First-principles data

amorphous Zn65Ge25W10 oxide was studied in r2SCAN+rVV10 (remark: a learned potential made the glass), where its phonon entropy Sph (T = 300 K) equals 2.66 k_B per atom and its zero-point energy equals 66.9 meV/atom.
Nb2CdCl6 (space group C2/m) was studied in PBEsol+DMFT, where its Sommerfeld parameter γ equals 15.471 mJ/(mol K²).
Within r2SCAN meta-GGA, BaIn₂Pt₂ (space group I4/mmm) is found to have an energy above the ground-state hull of 1 meV/atom, a cohesive energy of the solid of 4.43 eV/atom, a DOS at the Fermi level of 0.56 per eV per atom, an unenhanced Sommerfeld coefficient γ of 6.60 mJ/(mol K²), a calculated density of 10.36 g cm⁻³ and a spin-orbit-corrected formation energy per atom of -0.761 eV/atom.
Al₄Sc₅Y (space group P4/mmm) was studied in r2SCAN meta-GGA, where its energy above the ground-state hull equals 55 meV/atom, its cohesive energy of the solid equals 4.23 eV/atom, its DOS at the Fermi level equals 0.61 per eV per atom, its unenhanced Sommerfeld coefficient γ equals 14.4 mJ/(mol K²) and its calculated density equals 3.31 g cm⁻³.